Cr3 Ga1 Ta2 (space group R-3m, no. 166) | r2SCAN | density of electronic states at ε_F: 0.61 per eV per atom
La2ZnPtO6 (space group C2/m) | r2SCAN | volume per atom: 12.6 A^3/atom
CrSI (space group Pmmn) | r2SCAN+rVV10 | χ (monolayer): 5.07 eV | net magnetic moment of the monolayer: 3 μB per formula unit | layer thickness z_max − z_min from atomic coordinates: 5.96 Å | single-layer strain on separation from the parent crystal: 0.0 % | basal spacing of the crystal: 8.83 Å | nearest atom-pair distance across the interlayer gap: 4.16 Å
Hf2ZrNi2Pd2As4 (space group Pm) | r2SCAN | N(E_F) with SOC: 0.11 per eV per atom
Cr1 Te4 V2 (space group C2/m, no. 12) | r2SCAN | Cr 3d contribution to N(E_F) in states per eV per Cr atom: 0.48 | V 3d contribution to N(E_F) in states per eV per V atom: 0.74 | Te 5s contribution to N(E_F) in states per eV per Te atom: 0.022 | Te 5p contribution to N(E_F) in states per eV per Te atom: 0.14
Pd2HfGa (space group Fm-3m) | OFR2 | net spin moment: 0.00 μB/atom
LiIrF6 (space group R-3) | r2SCAN | average QTAIM atomic volume of Li: 3.0 Å3 | average QTAIM atomic volume of Ir: 10.8 Å3 | average QTAIM atomic volume of F: 14.1 Å3
Hg1 O8 Tc2 Y1 (space group P-3m1, no. 164) | r2SCAN+rVV10 | n(Y 4d) per atom summed over filled states: 1.2 | mean energy of the filled yttrium 4d states measured from the Fermi level: -5.94 eV | n(Hg 5d) per atom summed over filled states: 10 | mean energy of the filled mercury 5d states measured from the Fermi level: -5.64 eV | n(Tc 4d) per atom summed over filled states: 4.3 | mean energy of the filled technetium 4d states measured from the Fermi level: -7.37 eV